First-principles data

Calculations on MgNi4Bi in F-43m with r2SCAN meta-GGA yield a mean atoms-in-molecules (AIM) basin volume for Mg of 5.6 Å³, a mean atoms-in-molecules (AIM) basin volume for Ni of 13.8 Å³ and a mean atoms-in-molecules (AIM) basin volume for Bi of 21.9 Å³.

Calculations on TlAcCl4 in Pnma with r2SCAN+rVV10 yield a mean atoms-in-molecules (AIM) basin volume for Tl of 30.6 Å³, a mean atoms-in-molecules (AIM) basin volume for Ac of 22.8 Å³ and a mean atoms-in-molecules (AIM) basin volume for Cl of 29.0 Å³.

Calculations on BiCuMgS3 in P2_1/m with r2SCAN meta-GGA yield a mean atoms-in-molecules (AIM) basin volume for Bi of 21.5 Å³, a mean atoms-in-molecules (AIM) basin volume for Cu of 12.0 Å³, a mean atoms-in-molecules (AIM) basin volume for Mg of 5.8 Å³ and a mean atoms-in-molecules (AIM) basin volume for S of 26.9 Å³.

Calculations on Ba5P5I3 in C2/m with r2SCAN+rVV10 yield a mean atoms-in-molecules (AIM) basin volume for Ba of 28.5 Å³, a mean atoms-in-molecules (AIM) basin volume for P of 31.2 Å³ and a mean atoms-in-molecules (AIM) basin volume for I of 52.3 Å³.

With r2SCAN+U+rVV10, we obtain for K2AgCu2Cl6 in C2/m a mean atoms-in-molecules (AIM) basin volume for K of 22.2 Å³, a mean atoms-in-molecules (AIM) basin volume for Ag of 17.9 Å³, a mean atoms-in-molecules (AIM) basin volume for Cu of 15.1 Å³ and a mean atoms-in-molecules (AIM) basin volume for Cl of 30.1 Å³.

Calculations on SrCa5Cd4 in P4/mmm with r2SCAN meta-GGA yield a mean atoms-in-molecules (AIM) basin volume for Sr of 34.6 Å³, a mean atoms-in-molecules (AIM) basin volume for Ca of 18.9 Å³ and a mean atoms-in-molecules (AIM) basin volume for Cd of 43.8 Å³.

Calculations on V5Cr4Ir in P4/mmm with r2SCAN meta-GGA yield a mean atoms-in-molecules (AIM) basin volume for V of 10.9 Å³, a mean atoms-in-molecules (AIM) basin volume for Cr of 13.6 Å³ and a mean atoms-in-molecules (AIM) basin volume for Ir of 19.4 Å³.

With r2SCAN meta-GGA, we obtain for cubic perovskite CsYbF3 in Pm-3m a mean atoms-in-molecules (AIM) basin volume for Cs of 33.8 Å³, a mean atoms-in-molecules (AIM) basin volume for Yb of 14.8 Å³ and a mean atoms-in-molecules (AIM) basin volume for F of 16.1 Å³.

With r2SCAN meta-GGA, we obtain for YZrPt2 in P2_1/m a mean atoms-in-molecules (AIM) basin volume for Y of 15.0 Å³, a mean atoms-in-molecules (AIM) basin volume for Zr of 13.7 Å³ and a mean atoms-in-molecules (AIM) basin volume for Pt of 26.9 Å³.

Calculations on AgZn2Al in Pmmm with r2SCAN meta-GGA yield a mean atoms-in-molecules (AIM) basin volume for Ag of 18.9 Å³, a mean atoms-in-molecules (AIM) basin volume for Zn of 15.2 Å³ and a mean atoms-in-molecules (AIM) basin volume for Al of 12.1 Å³.

With r2SCAN meta-GGA, we obtain for Ba3WO5I2 in Cmcm a mean atoms-in-molecules (AIM) basin volume for Ba of 26.6 Å³, a mean atoms-in-molecules (AIM) basin volume for W of 10.3 Å³, a mean atoms-in-molecules (AIM) basin volume for O of 16.5 Å³ and a mean atoms-in-molecules (AIM) basin volume for I of 47.9 Å³.

With r2SCAN+rVV10, we obtain for Cs2RuCl5F in I4mm a mean atoms-in-molecules (AIM) basin volume for Cs of 35.6 Å³, a mean atoms-in-molecules (AIM) basin volume for Ru of 12.1 Å³, a mean atoms-in-molecules (AIM) basin volume for Cl of 29.5 Å³ and a mean atoms-in-molecules (AIM) basin volume for F of 17.9 Å³.

Calculations on La4YP5 in I4/m with r2SCAN+rVV10 yield a mean atoms-in-molecules (AIM) basin volume for La of 22.0 Å³, a mean atoms-in-molecules (AIM) basin volume for Y of 16.2 Å³ and a mean atoms-in-molecules (AIM) basin volume for P of 32.6 Å³.

Calculations on HfSnBi in P4/nmm with r2SCAN+rVV10 yield a mean atoms-in-molecules (AIM) basin volume for Hf of 16.6 Å³, a mean atoms-in-molecules (AIM) basin volume for Sn of 24.9 Å³ and a mean atoms-in-molecules (AIM) basin volume for Bi of 31.5 Å³.

With r2SCAN meta-GGA, we obtain for AmZn3P3 in Cmcm a mean atoms-in-molecules (AIM) basin volume for Am of 20.0 Å³, a mean atoms-in-molecules (AIM) basin volume for Zn of 14.4 Å³ and a mean atoms-in-molecules (AIM) basin volume for P of 24.4 Å³.

Calculations on Ba2PdBi2 in C2/m with r2SCAN+rVV10 yield a mean atoms-in-molecules (AIM) basin volume for Ba of 30.0 Å³, a mean atoms-in-molecules (AIM) basin volume for Pd of 26.8 Å³ and a mean atoms-in-molecules (AIM) basin volume for Bi of 40.2 Å³.